Na2Pb3S4 (C2/m), element: S, site: S2 | BSE on r2SCAN | E$_{CBM}$ − E$_{peak}$ for the first S K-edge XANES peak (BSE) -1.5 eV | X-ray linear dichroism (XLD) at the sulfur K edge 0.20 Mb
Ba$_2$MgBi$_2$ (Cmc2$_1$, #36) | r2SCAN and r2SCAN+rVV10 (remark: signs depend on the cell's orientation) | r$_{23}$^ion 1.24 pm/V | r$_{33}$^ion -2.12 pm/V | r$_{42}$^ion 0.67 pm/V | r$_{13}$^ion 0.70 pm/V | r$_{51}$^ion 0.20 pm/V